DFT results

PBEsol gives CaNi<sub>2</sub>Ga in No. 194 a unit cell volume (8 atoms) of 139.1 Å³. rev-vdW-DF2 gives SiBr4 in I-42m a volume of the conventional unit cell of 337.1 Å³, a number of formula units Z of 2 and a volume per atom of 33.71 Å³. PBE gives ordered Hf<sub>0.5</sub>Zr<sub>0.5</sub>O<sub>2</sub> in No. 88 a volume of the conventional unit cell (24 atoms) of 274.5 Å³. HSE06 gives SnGe2Si2C in P1 a cell volume V (Z = 2) of 228.7 Å³. MACE-MPA-0 (machine-learned potential) predicts that Si3P4 in Fd-3m has a volume of the conventional unit cell of 966.7 Å³ and a number of atoms in the cell of 56. HSE06 predicts that LaPtAl in C2/m has a volume of the unit cell of 279.3 Å³ and a number of formula units Z of 4. r2SCAN gives Mn<sub>3</sub>Ge in No. 221 (remark: doubtful) a volume of the unit cell (Z = 1) of 54.17 Å³ and a volume per atom of 13.54 Å³. SevenNet-0 (machine-learned potential) gives stannite Cu<sub>2</sub>HgSiTe<sub>4</sub> in No. 121 a unit-cell volume (16 atoms) of 458.6 Å³. r2SCAN+D3(BJ) predicts that NbMo<sub>3</sub>S<sub>8</sub> in No. 8 has a unit-cell volume of 433.0 Å³, a number of atoms in the cell of 24 and a volume per atom of 18.04 Å³. r2SCAN+U predicts that CoFe<sub>3</sub>O<sub>6</sub> in No. 7 has a conventional cell volume (20 atoms) of 195.4 Å³. PBEsol predicts that ZrTiC in No. 59 has a volume of the conventional unit cell of 89.23 Å³, a number of formula units Z of 2 and a volume per atom of 14.87 Å³. GFN1-xTB (tight binding) predicts that ordered Sn<sub>0.1</sub>Ge<sub>0.9</sub> in No. 44 has a unit cell volume (20 atoms) of 499.9 Å³. SCAN gives B1 SiC a unit cell volume of 65.58 Å³ and a number of atoms in the cell of 8. MACE-MPA-0 (machine-learned potential) gives Nb2O5 in Pmmn a unit cell volume (14 atoms) of 206.1 Å³. SevenNet-l3i5 (machine-learned potential) predicts that Sn5C3Ge2 in P3m1 has a cell volume of 205.0 Å³, a number of atoms in the cell of 10 and a volume per atom of 20.50 Å³. HSEsol gives BaEr2CuO5 in Pnma a unit-cell volume (Z = 4) of 464.8 Å³. r2SCAN gives DyPd2Tl in Fm-3m a unit cell volume of 312.6 Å³ and a number of formula units Z of 4. HSEsol predicts that Cs<sub>2</sub>NaGaAs<sub>2</sub> in No. 72 has a cell volume V (Z = 4) of 734.4 Å³. r2SCAN gives CoPdPt2 in R3m a cell volume V (hexagonal axes, 12 atoms) of 171.6 Å³. PBEsol predicts that ordered PbSe<sub>0.6</sub>Te<sub>0.4</sub> in No. 71 has a volume of the unit cell of 608.3 Å³ and a number of atoms in the cell of 20. PET-OMat-S (machine-learned potential) predicts that LaVO3 in Pnma (remark: not the ground state) has a conventional cell volume of 252.2 Å³ and a number of formula units Z of 4. r2SCAN+rVV10 predicts that Nb2SiTe4 in P21/c has a volume of the conventional unit cell of 365.5 Å³ and a number of atoms in the cell of 14. PBEsol gives rock-salt SnTe a cell volume V (8 atoms) of 247.2 Å³. PBEsol predicts that AuSb2 in Fm-3m has a unit cell volume (Z = 4) of 310.5 Å³. HSE06+D3 predicts that Bi<sub>5</sub>Nb<sub>3</sub>O<sub>15</sub> in No. 30 has a volume of the conventional unit cell (46 atoms) of 635.3 Å³ and a volume per atom of 13.81 Å³. r2SCAN+rVV10 predicts that Sc<sub>3</sub>BiO in No. 221 has a cell volume V (Z = 1) of 89.85 Å³. PBE gives 4H-ZnS a unit cell volume (Z = 4) of 161.1 Å³. HSE06 gives Cs2FeF5 in P4/mmm a conventional cell volume (8 atoms) of 179.2 Å³. r2SCAN predicts that Ba8ZrW16O51(TeO3)7 in Cm has a unit cell volume (Z = 2) of 3110 Å³. PET-OMat-S (machine-learned potential) gives PdPt2AsTe in P21/m a volume of the unit cell of 197.0 Å³ and a number of atoms in the cell of 10. PET-MAD-S 1.6+D3(BJ) (machine-learned potential) gives NaCl-type SrTe a volume of the unit cell (8 atoms) of 293.7 Å³. PBEsol predicts that MgTaPtAu in No. 129 has a unit cell volume (8 atoms) of 131.6 Å³.